Calculated properties

r2SCAN predicts that ScAgAu2Zn2 [P-3m1] has an E_above_hull of 21 meV/atom, a cohesive energy of 3.22 eV per atom, a total density of states (TDOS) at EF of 0.40 per eV per atom, a bare Sommerfeld coefficient of 5.58 mJ/(mol K²), a D_calc of 10.95 g/cm^3 and an E_form (SOC) of -0.457 eV per atom.
r2SCAN predicts that Ga₅PtRu₄ [P4/mmm] has an E_above_hull of 37 meV/atom, a cohesive energy of 4.91 eV per atom, a total density of states (TDOS) at EF of 0.63 per eV per atom, a bare Sommerfeld coefficient of 14.9 mJ/(mol K²), a D_calc of 11.49 g/cm^3 and an E_form (SOC) of -0.391 eV per atom.
r²SCAN+rVV10 gives RaHfAs2 [R-3m] an E_above_hull of 24 meV/atom, a cohesive energy of 4.79 eV per atom, a total density of states (TDOS) at EF of 0.13 per eV per atom, a bare Sommerfeld coefficient of 1.28 mJ/(mol K²), a D_calc of 8.40 g/cm^3 and an E_form (SOC) of -1.172 eV per atom.
r2SCAN gives Ti₆SiTe₂ [P-62m] an E_above_hull of 33 meV/atom, a cohesive energy of 4.75 eV per atom, a total density of states (TDOS) at EF of 0.67 per eV per atom, a bare Sommerfeld coefficient of 14.31 mJ/(mol K²), a D_calc of 5.92 g/cm^3 and an E_form (SOC) of -0.599 eV per atom.
r2SCAN predicts that Ta2Ni21B6 [Fm-3m] has an E_above_hull of 0.0 meV/atom, a cohesive energy of 5.52 eV per atom, a total density of states (TDOS) at EF of 0.64 per eV per atom, a bare Sommerfeld coefficient of 43.5 mJ/(mol K²), a D_calc of 9.73 g/cm^3 and an E_form (SOC) of -0.325 eV per atom.
r2SCAN predicts that Y2Co2Ru [C2/c] has an E_above_hull of 64 meV/atom, a cohesive energy of 4.96 eV per atom, a total density of states (TDOS) at EF of 0.51 per eV per atom, a bare Sommerfeld coefficient of 6.05 mJ/(mol K²) and a D_calc of 7.14 g/cm^3.
r2SCAN predicts that RhCaK₂O₄ [P2/m] has an E_above_hull of 31 meV/atom, a cohesive energy of 4.32 eV per atom, a total density of states (TDOS) at EF of 0.34 per eV per atom, a bare Sommerfeld coefficient of 6.40 mJ/(mol K²) and a D_calc of 4.25 g/cm^3.
r2SCAN gives ScTi2Pd2In3 [Amm2] an E_above_hull of 33 meV/atom, a cohesive energy of 4.14 eV per atom, a total density of states (TDOS) at EF of 0.64 per eV per atom, a bare Sommerfeld coefficient of 12.00 mJ/(mol K²) and a D_calc of 7.71 g/cm^3.
r2SCAN gives Ir₃La₃Si [C2/m] an E_above_hull of 65 meV/atom, a cohesive energy of 6.27 eV per atom, a total density of states (TDOS) at EF of 0.50 per eV per atom, a bare Sommerfeld coefficient of 8.26 mJ/(mol K²), a D_calc of 10.51 g/cm^3 and an E_form (SOC) of -0.843 eV per atom.
r2SCAN gives InNiCa [C2/m] an E_above_hull of 22 meV/atom, a cohesive energy of 3.41 eV per atom, a total density of states (TDOS) at EF of 0.48 per eV per atom, a bare Sommerfeld coefficient of 3.39 mJ/(mol K²) and a D_calc of 5.41 g/cm^3.
r2SCAN predicts that Y₂OS [P4/nmm] has an E_above_hull of 90 meV/atom, a cohesive energy of 6.19 eV per atom, a total density of states (TDOS) at EF of 0.14 per eV per atom, a bare Sommerfeld coefficient of 1.28 mJ/(mol K²) and a D_calc of 4.55 g/cm^3.
r2SCAN predicts that PtRhMg₄ [C2/m] has an E_above_hull of 34 meV/atom, a cohesive energy of 3.54 eV per atom, a total density of states (TDOS) at EF of 0.28 per eV per atom, a bare Sommerfeld coefficient of 3.90 mJ/(mol K²), a D_calc of 6.36 g/cm^3 and an E_form (SOC) of -0.536 eV per atom.